Computed values

| crystal | space group | method | DOS at the Fermi level [per eV per atom] |
|---|---|---|---|
| YPd4As2 | P42/mnm | DFT-r2SCAN | 0.46 |
| YScAgIn | F-43m | DFT-r2SCAN | 0.62 |